Compound	Symmetry	Functional	Remark	Computed exciton binding energy included in the optical gap [eV]
tetragonal SiC	I4cm, no. 108	the Wannier-Mott model (on r2SCAN's masses and permittivity)	by the Wannier-Mott model	0.08
CaMg2N2	P-3m1	the Wannier-Mott model (on r2SCAN's masses and permittivity)	by the Wannier-Mott model	0.09